DFT results

Cu6Si2N (space group Fm-3m, cubic) / DFT-r2SCAN / unit cell volume (Z = 4): 424.7 Å³
CoPdGe (space group Pnma) / DFT-PBEsol / unit cell volume: 156.0 Å³ / number of formula units Z: 4
silver indium tin arsenide (AgInSn2As4) (space group I-4, tetragonal) / r2SCAN+rVV10 / unit cell volume: 440.3 Å³ / number of formula units Z: 2
silver cobalt tin selenide (Ag2Co2SnSe5) (space group C2, monoclinic) / DFT-r2SCAN / unit cell volume (Z = 2): 494.6 Å³ / volume per atom: 24.73 Å³
magnesium zinc sulfide (MgZn7S8) (space group Pm, monoclinic) / SevenNet-l3i5 (machine-learned potential) / unit cell volume: 330.0 Å³ / number of formula units Z: 1
Sr14C38P7 (space group P-3, trigonal) / DFT-r2SCAN / unit cell volume (Z = 1): 901.5 Å³ / volume per atom: 15.28 Å³
Ti5Ru6Al (space group Immm) / DFT-PBEsol / unit cell volume: 335.3 Å³ / number of atoms in the cell: 24 / volume per atom: 13.97 Å³
zinc molybdenum oxide (ZnMoO4) (space group P2/c, monoclinic) / DFT-r2SCAN / unit cell volume (Z = 2): 131.3 Å³ / volume per atom: 10.94 Å³
A15 AlV3 / DFT (LDA) (remark: doubtful) / unit cell volume: 104.3 Å³ / number of atoms in the cell: 8
HfAu4Zn3 (space group P4/mmm) / DFT-PBEsol / unit cell volume: 130.8 Å³ / number of atoms in the cell: 8
CdZn4Se5 (space group R3m) / DFT-r2SCAN / unit cell volume (hexagonal axes, 30 atoms): 716.4 Å³ / volume per atom: 23.88 Å³
strontium mercury molybdenum oxide (Sr2HgMoO6) (space group C2/m, monoclinic) / DFT-r2SCAN / unit cell volume: 281.6 Å³ / number of atoms in the cell: 20